Simulation summary

W on Hf's site next to interstitial O in monoclinic HfO2 (space group P21/c) was studied in HSE, where its total magnetization for charge state q = 0 equals 0 μ_B and its total magnetization for charge state q = -1 equals 1 μ_B.